B20 manganese silicide | LDA | net moment per formula unit 0.70 μB
La₃FeAl₃Ge₂ (P6̄2m, No. 189) | r2SCAN | net moment per formula unit 0.00 μB
TiCo₂PtAl₂ (Amm2, No. 38) | MS-B86bl (remark: another spin order may be lower) | net moment per formula unit 1.86 μB
Ni₃As₄O₁₄ (P1̄, No. 2) | PBE+U (remark: another spin order may be lower) | net moment per formula unit 6.01 μB
germanium oxide (C2/m, No. 12) | r2SCAN | net moment per formula unit 0.00 μB
Li₂BaCd₂Ge₂ (R3̄m, No. 166) | r2SCAN | net moment per formula unit 0.00 μB
fluorite-type CuAl2 (Fm-3m) | r2SCAN | net moment per formula unit 0.00 μB
Ti₂MoCu (P4/mmm, No. 123) | r2SCAN | net moment per formula unit 0.00 μB
CuZnO₂ (P3m1, No. 156) | HSE06 (remark: another spin order may be lower) | net moment per formula unit 1.0 μB
ScTe₂ (Immm, No. 71) | r2SCAN+rVV10 | net moment per formula unit 0.00 μB
Cs₂AgCuF₆ (Fm3̄m, No. 225) | HSE06 | net moment per formula unit 0.00 μB
MgGa₁₁Nb₃O₂₄ (Cm, No. 8) | r2SCAN | net moment per formula unit 0.00 μB
GaSiO₃ (P1, No. 1) | r2SCAN | net moment per formula unit 0.00 μB
cubic antiperovskite lithium oxide bromide | r2SCAN | net moment per formula unit 0.00 μB
strontium perrhenate (P3̄, No. 147) | r2SCAN | net moment per formula unit 0.00 μB
NiY₂SiO₆ (R3̄, No. 148) | PBEsol (remark: another spin order may be lower) | net moment per formula unit 2.0 μB
HfSnO4 (Cmmm) | r2SCAN | net moment per formula unit 0.00 μB
PuIn₂ (P6/mmm, No. 191) | r2SCAN (remark: not the ground state; doubtful: it relaxed to a cell whose proportions differ from the given one's by over 8%) | net moment per formula unit 6.10 μB
sodium metaaluminate (I4̄2d, No. 122) | r2SCAN | net moment per formula unit 0.00 μB
γ-diindium triselenide (P6₁, No. 169) | r2SCAN+rVV10 | net moment per formula unit 0.00 μB
Ra3Pd2Ag3Tl (P-62m) | r2SCAN | net moment per formula unit 0.00 μB
RbBi2F7 (Cmm2) | PBE | net moment per formula unit 0.00 μB
ZrWGe₄ (P6₄22, No. 181) | r2SCAN | net moment per formula unit 0.00 μB
Li₂PtGe₂ (I4₁/amd, No. 141) | r2SCAN | net moment per formula unit 0.00 μB
WNi₄ (R3̄m, No. 166) | HISS (remark: doubtful: the cell isn't fully relaxed; another spin order may be lower) | net moment per formula unit 3.48 μB
NbMnAuSnSi (C2/m, No. 12) | r2SCAN (remark: the magnetic order is undecided) | net moment per formula unit 2.28 μB
Pu(OH)2Br (P21/m) | r2SCAN | net moment per formula unit 0.00 μB
Mn₄(OH)₉F₇·H₂O (P1, No. 1) | r2SCAN+rVV10 (remark: the magnetic order is undecided) | net moment per formula unit 12.00 μB
Bi₇Te₅ (P3̄m1, No. 164) | r2SCAN+rVV10 | net moment per formula unit 0.00 μB
KLaNbRuO₆ (F4̄3m, No. 216) | vdW-DF-cx | net moment per formula unit 0.30 μB
Mn₂Co₄AlSn (C2/m, No. 12) | PBEsol (remark: another spin order may be lower) | net moment per formula unit 9.04 μB
Fe2CoPd (P4/mmm) | PBEsol (remark: another spin order may be lower) | net moment per formula unit 7.57 μB